BiAu3O6 (C2/m) (at 300 K) was studied in r2SCAN, where its cutoff frequency for 50% of the phonon heat transport equals 50 cm^-1 and its cutoff frequency for 90% of the phonon heat transport equals 180 cm^-1.
SrEr2O4 (Pnma) (at 300 K) was studied in r2SCAN, where its cutoff frequency for 50% of the phonon heat transport equals 62 cm^-1 and its cutoff frequency for 90% of the phonon heat transport equals 148 cm^-1.